{"compound": "Cu3TaNbO8", "space_group": "P1", "method": "r²SCAN", "stiffness coefficient c44 [GPa]": 52.0, "stiffness coefficient c55 [GPa]": 74.9, "stiffness coefficient c66 [GPa]": 67.7, "stiffness coefficient c14 [GPa]": 3.6, "stiffness coefficient c15 [GPa]": -53.1, "stiffness coefficient c16 [GPa]": 29.7}
{"compound": "La4YS5", "space_group": "I4/m", "method": "r²SCAN", "stiffness coefficient c11 [GPa]": 184, "stiffness coefficient c12 [GPa]": 50.4, "stiffness coefficient c13 [GPa]": 27.1, "stiffness coefficient c33 [GPa]": 202, "stiffness coefficient c44 [GPa]": 23.7, "stiffness coefficient c66 [GPa]": 47.9}
{"compound": "BaRu2Ga3", "space_group": "Cmcm", "method": "r²SCAN", "stiffness coefficient c44 [GPa]": 71.6, "stiffness coefficient c55 [GPa]": 36.6, "stiffness coefficient c66 [GPa]": 31.1}
{"compound": "Y3BiSb2", "space_group": "Immm", "method": "r²SCAN+rVV10", "stiffness coefficient c44 [GPa]": 27.0, "stiffness coefficient c55 [GPa]": 68.4, "stiffness coefficient c66 [GPa]": 27.1}